Hg2(AsO4)F in C2/c, molybdenum-for-arsenic substitution (Mo(As)) / r2SCAN with HSE06 band edges / (0/+) donor level above the valence band: 2.18 eV / (0/+) donor level below the conduction band: 0.03 eV
W–O glass (25 at.% W and 75 at.% O), cerium-for-tungsten substitution (Ce(W)), mean value for the sites sampled / hybrid DFT (HSE06) (remark: this method failed its lab check; a learned potential made the glass) / (2-/0) transition level above the valence band: 1.82 eV / (2-/0) transition level below the conduction band: 1.94 eV
alpha-GaN, pair made of a tin-for-gallium substitution and a carbon-for-gallium substitution (Sn(Ga)–C(Ga)) / hybrid DFT (HSE06) / (0/2+) transition level above the valence band: 2.17 eV / (0/2+) transition level below the conduction band: 1.03 eV
ScGeSbO6 in P42nm, germanium vacancy (V(Ge)) / r2SCAN with HSE06 band edges / (3-/0) transition level above the valence band: 1.60 eV / (3-/0) transition level below the conduction band: 2.19 eV / (4-/3-) transition level above the valence band: 1.98 eV / (4-/3-) transition level below the conduction band: 1.81 eV
ordered BaSe0.8S0.2 in Immm, nitrogen-for-selenium substitution (N(Se)), Wyckoff position 4j (0.5, 0, 0.1) / r2SCAN+rVV10 with HSE06 band edges / (0/+) donor level above the valence band: 0.71 eV / (0/+) donor level below the conduction band: 2.13 eV / (-/0) acceptor level above the valence band: 1.73 eV / (-/0) acceptor level below the conduction band: 1.11 eV
tetragonal LaOF, hafnium-for-lanthanum substitution (Hf(La)) / hybrid DFT (HSE06) / (0/+) donor level above the valence band: 4.76 eV / (0/+) donor level below the conduction band: 1.60 eV / (-/0) acceptor level above the valence band: 4.93 eV / (-/0) acceptor level below the conduction band: 1.43 eV
GaAlTe3 in Cc, magnesium-for-aluminum substitution (Mg(Al)) / r2SCAN+rVV10 with HSE06 band edges / (-/0) acceptor level above the valence band: 0.04 eV / (-/0) acceptor level below the conduction band: 1.36 eV
cubic diamond (C), silver at a substitutional site (Ag(C)) / hybrid DFT (HSE06) / (2-/-) double acceptor level above the valence band: 4.44 eV / (2-/-) double acceptor level below the conduction band: 0.86 eV
Sc6WO12 in R-3, scandium antisite on the tungsten site (Sc(W)) / r2SCAN with HSE06 band edges / (0/+) donor level above the valence band: 1.05 eV / (0/+) donor level below the conduction band: 3.61 eV
ordered Mg0.5Cd0.5Te in I-42d, tellurium vacancy (V(Te)) / hybrid DFT (HSE06) / (0/2+) transition level above the valence band: 1.30 eV / (0/2+) transition level below the conduction band: 1.15 eV / (2-/0) transition level above the valence band: 2.25 eV / (2-/0) transition level below the conduction band: 0.20 eV
ZnInPS in R3m, sulfur antisite on the phosphorus site (S(P)) / hybrid DFT (HSE06) / (0/+) donor level above the valence band: 1.68 eV / (0/+) donor level below the conduction band: 0.02 eV
BaMgO2 in Cmcm, barium antisite on the magnesium site (Ba(Mg)) / hybrid DFT (HSE06) / (0/+) donor level above the valence band: 0.83 eV / (0/+) donor level below the conduction band: 3.85 eV
CdSiP2 in I-42d, interstitial Si / hybrid DFT (HSE06) (remark: further charges may be stable) / (3+/4+) transition level above the valence band: 0.09 eV / (3+/4+) transition level below the conduction band: 1.92 eV / (2+/3+) triple donor level above the valence band: 0.28 eV / (2+/3+) triple donor level below the conduction band: 1.73 eV / (0/2+) transition level above the valence band: 1.05 eV / (0/2+) transition level below the conduction band: 0.96 eV
Cu2O3 in Fdd2, oxygen self-interstitial (O(i)) / hybrid DFT (HSE06) (remark: further charges may be stable) / (0/+) donor level above the valence band: 0.28 eV / (0/+) donor level below the conduction band: 1.27 eV
BaAgScS3 in Pnma, interstitial hydrogen (H(i)) / r2SCAN with HSE06 band edges / (-/+) transition level above the valence band: 1.39 eV / (-/+) transition level below the conduction band: 0.49 eV
B4C in Cm, silicon-for-carbon substitution (Si(C)), Wyckoff site 2a, x = 0.2, y = 0, z = 0.99 / DD-RSH-CAM (remark: further charges may be stable) / (2-/0) transition level above the valence band: 4.01 eV / (2-/0) transition level below the conduction band: 0.02 eV
ordered PbZr0.5Ti0.5O3 in R3m, interstitial tungsten (W(i)) / DD-RSH-CAM (remark: further charges may be stable) / (5+/6+) transition level above the valence band: 2.24 eV / (5+/6+) transition level below the conduction band: 2.12 eV / (2+/5+) transition level above the valence band: 2.51 eV / (2+/5+) transition level below the conduction band: 1.84 eV
beta-Si3N4 in P63/m, pair made of a nitrogen vacancy and a boron-for-silicon substitution (V(N)–B(Si)) / hybrid DFT (HSE06) / (0/2+) transition level above the valence band: 1.16 eV / (0/2+) transition level below the conduction band: 4.62 eV
clinopyroxene CaZnGe2O6 in C2/c, nitrogen-for-oxygen substitution (N(O)), Wyckoff position 8f (0.14, 0.03, 0.02) / DD-RSH-CAM / (2+/3+) triple donor level above the valence band: 1.09 eV / (2+/3+) triple donor level below the conduction band: 5.26 eV / (-/0) acceptor level above the valence band: 3.17 eV / (-/0) acceptor level below the conduction band: 3.18 eV
Ge3Sb2O9 in P63/m, Cl on O's site, site 12i at 0.1 0.43 0.1 / hybrid DFT (HSE06) / (-/+) transition level above the valence band: 2.44 eV / (-/+) transition level below the conduction band: 2.04 eV
Ge–O glass (33.3 at.% Ge and 66.7 at.% O), interstitial chlorine (Cl(i)), mean value for the sites sampled / DFT (r2SCAN) (remark: the same calculation in HSE06 failed its lab check; a learned potential made the glass) / (0/+) donor level above the valence band: 1.14 eV / (-/0) acceptor level above the valence band: 1.34 eV / (-/+) transition level above the valence band: 1.24 eV
PrOBr in P4/nmm, nitrogen-for-oxygen substitution (N(O)) / r2SCAN+rVV10 with HSE06 band edges (remark: 4f levels left out) / (0/2+) transition level above the valence band: 1.44 eV / (0/2+) transition level below the conduction band: 4.09 eV / (-/0) acceptor level above the valence band: 1.89 eV / (-/0) acceptor level below the conduction band: 3.64 eV
Sr3Ga2O6 in I4/mmm, oxygen self-interstitial (O(i)) / r2SCAN with HSE06 band edges (remark: further charges may be stable) / (2-/-) double acceptor level above the valence band: 0.86 eV / (2-/-) double acceptor level below the conduction band: 1.99 eV
pabstite (BaSnSi3O9), silicon antisite on the tin site (Si(Sn)) / DD-RSH-CAM / (0/+) donor level above the valence band: 2.17 eV / (0/+) donor level below the conduction band: 6.14 eV